Simulation summary

Crystal  Symmetry  Functional  Result  experimental value
Pd2As  Cmc21, #36  r²SCAN  energy above the convex hull 1 meV/atom; E_coh 4.06 eV per atom; total DOS at the Fermi energy 0.28 per eV per atom; bare electronic specific heat coefficient γ 2.01 mJ/(mol K²); ρ 10.18 g/cm^3  Pd2As (α): density 10.54 g/cm³ (X-ray density)
DyFe2SiC  Cmcm  r²SCAN  energy above the convex hull 0.0 meV/atom; total DOS at the Fermi energy 0.35 per eV per atom; bare electronic specific heat coefficient γ 4.10 mJ/(mol K²); ρ 7.73 g/cm^3; non-4f contribution to the total magnetic moment 0.00 μB per formula unit  -
AgV6O15  P-1  r2SCAN+U  energy above the convex hull 4 meV/atom; total DOS at the Fermi energy 0.09 per eV per atom; bare electronic specific heat coefficient γ 4.6 mJ/(mol K²); ρ 4.16 g/cm^3  -
Y2CoNiZn  Imm2  r²SCAN  energy above the convex hull 41 meV/atom; E_coh 4.11 eV per atom; total DOS at the Fermi energy 0.55 per eV per atom; bare electronic specific heat coefficient γ 6.45 mJ/(mol K²); ρ 6.51 g/cm^3  -
Pd15InBi4  P4/mmm, #123  r²SCAN  energy above the convex hull 16 meV/atom; E_coh 3.93 eV per atom; total DOS at the Fermi energy 0.60 per eV per atom; bare electronic specific heat coefficient γ 28.4 mJ/(mol K²); ρ 12.46 g/cm^3; energy of formation including the spin-orbit interaction -0.239 eV per atom  -
SrRhGe3  I4mm, #107  r²SCAN  energy above the convex hull 0.0 meV/atom; E_coh 4.38 eV per atom; total DOS at the Fermi energy 0.33 per eV per atom; bare electronic specific heat coefficient γ 3.85 mJ/(mol K²); ρ 6.75 g/cm^3  -
La3Sb2Te  Immm  r2SCAN+rVV10  energy above the convex hull 0.0 meV/atom; E_coh 5.14 eV per atom; total DOS at the Fermi energy 0.35 per eV per atom; bare electronic specific heat coefficient γ 4.86 mJ/(mol K²); ρ 6.33 g/cm^3; energy of formation including the spin-orbit interaction -1.673 eV per atom  -
Fe3Co2Rh2  R-3m, #166  r²SCAN  energy above the convex hull 39 meV/atom; E_coh 5.06 eV per atom; total DOS at the Fermi energy 0.56 per eV per atom; bare electronic specific heat coefficient γ 9.24 mJ/(mol K²); ρ 9.30 g/cm^3  -
Ti6ZnAs2  P-62m, #189  r²SCAN  energy above the convex hull 39 meV/atom; E_coh 4.58 eV per atom; total DOS at the Fermi energy 0.71 per eV per atom; bare electronic specific heat coefficient γ 15.12 mJ/(mol K²); ρ 5.78 g/cm^3  -
Cs2AgI  Cmcm, #63  r2SCAN+rVV10  energy above the convex hull 91 meV/atom; E_coh 2.36 eV per atom; total DOS at the Fermi energy 0.11 per eV per atom; bare electronic specific heat coefficient γ 1.04 mJ/(mol K²); ρ 4.15 g/cm^3; energy of formation including the spin-orbit interaction -0.803 eV per atom  -
Hf2TiNi3PdAs4  Pm, #6  r²SCAN  energy above the convex hull 24 meV/atom; E_coh 5.05 eV per atom; total DOS at the Fermi energy 0.17 per eV per atom; bare electronic specific heat coefficient γ 4.3 mJ/(mol K²); ρ 9.28 g/cm^3; energy of formation including the spin-orbit interaction -0.777 eV per atom  -
ScRh2Ga  P4/mmm  r²SCAN  energy above the convex hull 24 meV/atom; E_coh 5.45 eV per atom; total DOS at the Fermi energy 0.14 per eV per atom; bare electronic specific heat coefficient γ 1.32 mJ/(mol K²); ρ 9.00 g/cm^3  -
HfCrAs2  P-3m1, #164  r²SCAN  energy above the convex hull 0.0 meV/atom; E_coh 4.68 eV per atom; total DOS at the Fermi energy 0.35 per eV per atom; bare electronic specific heat coefficient γ 3.28 mJ/(mol K²); ρ 8.54 g/cm^3; energy of formation including the spin-orbit interaction -0.783 eV per atom  -
MgHfAu2  Fm-3m, #225  r²SCAN  energy above the convex hull 2 meV/atom; E_coh 4.32 eV per atom; total DOS at the Fermi energy 0.48 per eV per atom; bare electronic specific heat coefficient γ 4.56 mJ/(mol K²); ρ 13.48 g/cm^3; energy of formation including the spin-orbit interaction -0.622 eV per atom  -
LaYPt4In2  P-6m2  r²SCAN  energy above the convex hull 10 meV/atom; E_coh 5.49 eV per atom; total DOS at the Fermi energy 0.49 per eV per atom; bare electronic specific heat coefficient γ 9.20 mJ/(mol K²); ρ 12.17 g/cm^3; energy of formation including the spin-orbit interaction -1.005 eV per atom  -
Mn5Pd6Ge  C2/m  r²SCAN  energy above the convex hull 37 meV/atom; E_coh 4.21 eV per atom; total DOS at the Fermi energy 0.31 per eV per atom; bare electronic specific heat coefficient γ 8.9 mJ/(mol K²); ρ 9.23 g/cm^3  -